{"compound": "YMnRuC2 (yttrium manganese ruthenium carbide)", "space_group": "I-4m2", "method": "r2SCAN", "interband imaginary permittivity ε″ at 0.5 eV": 17, "interband imaginary permittivity ε″ at 0.75 eV": 18, "interband imaginary permittivity ε″ at 1 eV": 22, "interband imaginary permittivity ε″ at 1.25 eV": 30, "interband imaginary permittivity ε″ at 1.5 eV": 25, "interband imaginary permittivity ε″ at 2 eV": 19}
{"compound": "Ni2BiTe (nickel bismuth telluride)", "space_group": "Pbcm", "method": "r2SCAN", "interband imaginary permittivity ε″ at 0.5 eV": 116, "interband imaginary permittivity ε″ at 0.75 eV": 78, "interband imaginary permittivity ε″ at 1 eV": 44, "interband imaginary permittivity ε″ at 1.25 eV": 29, "interband imaginary permittivity ε″ at 1.5 eV": 21, "interband imaginary permittivity ε″ at 2 eV": 14}